Calculated properties

Crystal  Space group  Theory  Result
ZnAu6V  P4/mmm  DFT (r2SCAN)  plasma frequency 2.82 eV; √⟨v_F²⟩ 3.90 ×10⁵ m/s; ρ·λ 27.0 ×10⁻¹⁶ Ω m²; minimum plasma energy ħω_p 2.79 eV; ωp,max 2.83 eV; resistivity × MFP along the best axis 26.2 ×10⁻¹⁶ Ω m²
Al3YSc4N8  R3m  r2SCAN+D3(BJ)  electron effective mass m* 0.36 m₀